DFT results

γ-TiAl (space group P4/mmm) by PET-OMAD-S (machine-learned potential) → lowest optical phonon at the zone centre (negative if imaginary) 267.8 cm⁻¹, mean linear thermal expansion coefficient at 300 K 10.40 10⁻⁶/K, mean Grüneisen parameter at 300 K 1.407, heat capacity at constant pressure at 300 K 45.20 J/(mol K), entropy at 298.15 K 48.24 J/(mol K); vs experimental value: TiAl (δ): standard entropy 52.3 J/(mol K) (298 K); TiAl (L1_0, P4/mmm): linear thermal expansion coefficient 11 10⁻⁶/K
TiNbCN (space group P4/mmm, No. 123) by PET-OMAD-S (machine-learned potential) → lowest optical phonon at the zone centre (negative if imaginary) 206.9 cm⁻¹, mean linear thermal expansion coefficient at 300 K 3.901 10⁻⁶/K, thermal expansion coefficient across the c axis at 300 K 4.322 10⁻⁶/K, thermal expansion coefficient along the c axis at 300 K 3.059 10⁻⁶/K, mean Grüneisen parameter at 300 K 1.082, heat capacity at constant pressure at 300 K 74.96 J/(mol K)